First-principles data

ordered Sc0.5Al0.5N (R-3m, #166)
functional: DFT-PBEsol
unit-cell volume (hexagonal axes): 234.2 Å³
number of atoms in the cell: 24

Pb4ZnTiNb2O12 (Pm, #6)
functional: DFT-r2SCAN
unit cell volume: 271.6 Å³
number of formula units Z: 1

Ag2CdSnS4 (I-42m)
functional: DFT-HSE06
unit cell volume: 397.0 Å³
number of atoms in the cell: 16

PbTcO4Cl (C2/m, #12)
functional: r²SCAN+rVV10
conventional cell volume (28 atoms): 566.7 Å³

Ba2CrTaO6 (P6_3/mmc, #194)
functional: DFT-r2SCAN
volume of the conventional unit cell (40 atoms): 538.0 Å³

Ca2Ge3O8 (C2/m, #12)
functional: SevenNet-l3i5 (machine-learned potential)
cell volume V (Z = 2): 314.9 Å³

SrTbMn4O7 (Cc, #9)
functional: PBE+U
unit cell volume: 746.2 Å³
number of atoms in the cell: 52

La2ThH6 (I4/mmm)
functional: DFT-r2SCAN
unit cell volume: 262.3 Å³
number of formula units Z: 2
volume per atom: 14.57 Å³

MgInSiN3 (P2_1, #4)
functional: DFT-r2SCAN
unit cell volume (24 atoms): 291.4 Å³
volume per atom: 12.14 Å³

Ti4HfC4 (I4/m, #87)
functional: DFT-PBEsol
cell volume V (18 atoms): 207.5 Å³

B2 ScPt
functional: DFT-PBEsol
cell volume V: 34.62 Å³
number of formula units Z: 1

BeO (I4/m)
functional: DFT-r2SCAN
volume of the conventional unit cell (Z = 8): 127.8 Å³